First-principles data

Compound  Space group  Theory  Result
Fe$_{3}$Ir$_{3}$Pt  Cmcm, #63  r2SCAN meta-GGA  unit-cell volume 381.7 Å³; number of atoms in the cell 28; volume per atom 13.63 Å³
OsSi2  C2/m  r2SCAN meta-GGA  unit cell volume 169.7 Å³; number of atoms in the cell 12
Zr6RuIn  R-3  DFT (PBEsol)  volume of the unit cell (hexagonal axes, Z = 3) 497.5 Å³
AlPtRuW  F-43m, #216  DFT (PBEsol)  cell volume V 233.4 Å³; number of formula units Z 4
La3RuZn2  P4/mmm  MACE-MPA-0 (machine-learned potential)  unit cell volume (6 atoms) 151.1 Å³
Al$_{3}$PdSr  Fmm2, #42  r²SCAN+SOC  unit-cell volume 417.8 Å³; number of formula units Z 4; volume per atom 20.89 Å³
Al$_{3}$In$_{2}$N$_{5}$  R-3m, #166  r2SCAN meta-GGA  cell volume V (hexagonal axes) 299.8 Å³; number of formula units Z 3
BaNi2Rh  Pmmn  r2SCAN meta-GGA  conventional cell volume (8 atoms) 165.5 Å³; volume per atom 20.69 Å³
MgHfZrIn  P2/m  PET-OMAD-S (machine-learned potential)  volume of the conventional unit cell 83.47 Å³; number of atoms in the cell 4
Nb$_{3}$NiSe$_{6}$  P6$_{3}$22, #182  r2SCAN meta-GGA  cell volume 398.4 Å³; number of formula units Z 2
MoPd$_{3}$Pt$_{3}$  P6$_{3}$/m, #176  DFT (PBEsol)  cell volume V 206.6 Å³; number of atoms in the cell 14; volume per atom 14.75 Å³
FeB4  Pnnm  SCAN  unit cell volume 70.65 Å³; number of atoms in the cell 10
PdAuSn8  C222  DFT (PBEsol)  conventional cell volume (Z = 2) 484.2 Å³
Sn2AsTe  R-3m  r2SCAN meta-GGA  unit cell volume (hexagonal axes, Z = 3) 330.4 Å³
LaO$_{24}$P$_{4}$S$_{2}$Ta$_{2}$Y  P1, #1  HSE06 hybrid DFT  unit cell volume (Z = 1) 532.4 Å³
Ta5WC2N4  Cm  PET-OMat-S (machine-learned potential)  unit cell volume 278.9 Å³; number of formula units Z 2; volume per atom 11.62 Å³
Sn5Se7  C2/m  r2SCAN meta-GGA  unit cell volume 663.1 Å³; number of formula units Z 2; volume per atom 27.63 Å³
Al$_{5}$BN$_{5}$P  P3m1, #156  PET-OMAD-S (machine-learned potential)  unit-cell volume 129.2 Å³; number of formula units Z 1
AsB$_{3}$Se$_{6}$  Pa-3, #205  r2SCAN meta-GGA  unit cell volume 2334 Å³; number of formula units Z 8; volume per atom 29.17 Å³
AlGaP$_{2}$  Pmmn, #59  PET-OMAD-S (machine-learned potential)  conventional cell volume 129.5 Å³; number of atoms in the cell 8; volume per atom 16.19 Å³
MoS$_{4}$W  Pm, #6  rev-vdW-DF2  cell volume V 108.3 Å³; number of atoms in the cell 6
InGeSb  P3m1  vdW-DF3-opt1  unit cell volume (3 atoms) 76.87 Å³
GaPt$_{2}$Sr  R-3m, #166  r2SCAN meta-GGA  unit cell volume (hexagonal axes) 690.5 Å³; number of formula units Z 9
trigonal Nd3Fe5GeO14  P3, trigonal  PBE+U  unit cell volume 302.4 Å³; number of atoms in the cell 23; volume per atom 13.15 Å³